DFT results

Q: What does r2SCAN+rVV10 give for Bi11Sr4 (space group P-1)?
A: The mean Bader charge (Sr) is 1.35 e and the mean Bader charge (Bi) is -0.49 e.

Task: estimate the r2SCAN shifted to the HSE06 gap result for RuSr2Rb3O6 (space group C2/m).
Answer: refractive index at long wavelengths 1.98, electronic permittivity 3.94, refractive index at 589 nm 2.07, birefringence at long wavelengths 0.040, birefringence at 589 nm 0.048 and Abbe number 13

Q: What does r2SCAN with HSE06 band edges give for Al vacancy in CuAl3As2Se2 (space group P-4m2) (site 1d at 0 0 0.5, in the growth that favours it most)?
A: The formation energy with Fermi level at valence band top (charge -3) is 5.46 eV.

Task: estimate the r2SCAN + SOC result for electrons in AgMg2InS4 (space group I-42m).
Answer: Seebeck coefficient at 300 K (doping 1e+18 per cm³) -313 μV/K, Seebeck coefficient at 300 K (doping 1e+19 per cm³) -136 μV/K and Seebeck coefficient at 300 K (doping 1e+20 per cm³) -37 μV/K